According to r2SCAN+rVV10, rubidium bisulfide (space group P2_1/m, No. 11) has a cell volume V of 153.6 Å³ and a number of formula units Z of 2.
According to B3LYP, NaLiHSiB3O8 (space group P2_1/c, No. 14) has a cell volume V (60 atoms) of 609.0 Å³.
According to r2SCANh, ecandrewsite (zinc metatitanate) has a cell volume V (hexagonal axes, 30 atoms) of 306.9 Å³.
According to DFT-PBEsol, PtPdSb4 (space group P4/mmm, No. 123) has a cell volume V of 139.7 Å³ and a number of formula units Z of 1.
At the r2SCAN+rVV10 level, ZnNbVO6 (space group Cm, No. 8) shows a cell volume V (Z = 2) of 206.1 Å³ and a volume per atom of 11.45 Å³.
According to BEEF-vdW, Y2Zr2Se3S3 (space group Pm) has a cell volume V of 258.0 Å³ and a number of formula units Z of 1.
According to r2SCAN+rVV10, KAg2SbSe4 (space group Ama2, No. 40) has a cell volume V of 905.3 Å³ and a number of atoms in the cell of 32.
At the r2SCAN+rVV10 level, Ge2Se5 (space group P4_12_12, No. 92) shows a cell volume V of 836.4 Å³, a number of atoms in the cell of 28 and a volume per atom of 29.87 Å³.
At the DFT-PBEsol level, B2 WMo (space group Pm-3m, No. 221) shows a cell volume V of 30.99 Å³ and a number of formula units Z of 1.
According to PBE+U, K6Cr2O7 (space group P21/c) has a cell volume V of 576.9 Å³ and a number of atoms in the cell of 30.
At the DFT (LDA) level, MoAl (space group Cmmm, No. 65) shows a cell volume V of 58.42 Å³, a number of atoms in the cell of 4 and a volume per atom of 14.61 Å³.
According to DFT (r2SCAN), Ba2RhPd (space group Pmma, No. 51) has a cell volume V of 246.0 Å³ and a number of atoms in the cell of 8.
According to DFT-PBEsol, Mo3Sn (space group P6_3/mmc, No. 194) has a cell volume V of 131.4 Å³ and a number of formula units Z of 2.
At the DFT (LDA) level, tetrachlorostannane (space group P2/c, No. 13) shows a cell volume V of 244.0 Å³, a number of atoms in the cell of 10 and a volume per atom of 24.40 Å³.
According to DFT-PBEsol, coloradoite (mercury(II) telluride) has a cell volume V (Z = 4) of 275.9 Å³.
At the r2SCAN+rVV10 level, Ni5InP (space group P4/mmm) shows a cell volume V (Z = 1) of 84.08 Å³.